B1 Pt2 Zn1 (#74)
functional: r2SCAN+SOC
remark: doubtful: it includes the strain energy of another functional's geometry
formation energy: -0.15 eV per atom